| formula | symmetry | method | remark | result |
|---|---|---|---|---|
| cubic MnPt2Ga | Fm-3m | WC | another spin order may be lower | total magnetic moment 4.09 μB per formula unit |
| SrPtCd | Pnma | DFT-r2SCAN | - | magnetic moment 0.00 μB per formula unit |
| Ba6MgIn3 | P21/m | DFT-r2SCAN | - | net magnetic moment 0.00 μB/formula unit |
| tetragonal Cr5Al | P4/mmm | DFT-HSE06 | doubtful; another spin order may be lower | total spin moment 3.08 μB per formula unit |
| triclinic Ba8Sr7ZrO4(O2)14 | P1 | DFT-r2SCAN | - | magnetic moment 0.00 μB/formula unit |
| orthorhombic NaCu2SnF8 | Cmmm | r2SCAN+U | - | magnetic moment 1.00 μB/formula unit |
| cubic Ba2BiCrO6 | Fm-3m | r2SCAN+rVV10 | the magnetic order is undecided | magnetic moment 0.00 μB per formula unit |
| triclinic In17Mo3SbO36 | P1 | DFT-HSE06 | - | total spin moment per formula unit 0.00 μB |
| hexagonal CuMgMo2N3 | P-6m2 | DFT-r2SCAN | the magnetic order is undecided | total magnetic moment per formula unit 0.52 μB |
| L21 Au2TiIn | - | DFT-r2SCAN | - | M_tot per f.u. 0.00 Bohr magnetons |
| rhombohedral Ag2GaIO6 | R-3 | r2SCAN+rVV10 | - | net moment 0.00 μB/formula unit |
| rhombohedral Cu3Rh4O8 | R-3m | DFT-r2SCAN | the magnetic order is undecided | total magnetic moment per formula unit 1.00 μB |
| tetragonal NdMnSbO | P4/nmm | DFT-r2SCAN | 4f moments left out | magnetic moment 0.00 μB per formula unit |
| RaRhCuH6 | Pmmn | DFT-r2SCAN | - | total magnetic moment per formula unit 0.00 μB |
| orthorhombic Ca2CdP2 | Cmc2_1 | DFT-r2SCAN | - | total magnetic moment per formula unit 0.00 μB |
| rhombohedral Pd6Te | R-3m | DFT-r2SCAN | - | magnetic moment 0.00 μB per formula unit |